First-principles data

1. SrPdF4 [I4/mcm]: DFT (r2SCAN) net moment 0.00 μB per formula unit
2. Ca2CoSi [R3m]: DFT (r2SCAN) net magnetic moment 0.00 μB per formula unit
3. Sr2LaBiO6 [P21/c]: r²SCAN+rVV10 magnetic moment 0.00 μB/formula unit
4. TiCu3 [P4/mmm]: DFT (r2SCAN) (remark: doubtful; another spin order may be lower) total magnetic moment 1.58 μB per formula unit
5. RbRu2O5F [I-4m2]: DFT (r2SCAN) net magnetic moment 0.00 μB/formula unit
6. trigonal C4HfMoReSc [P3m1, #156]: DFT (r2SCAN) net moment 0.00 μB/formula unit
7. Cu5Te4 [Amm2]: DFT (r2SCAN) total spin moment per formula unit 0.00 μB
8. tetragonal Nb13O15V2 [P4/mmm, #123]: DFT (r2SCAN) total magnetic moment 0.00 μB per formula unit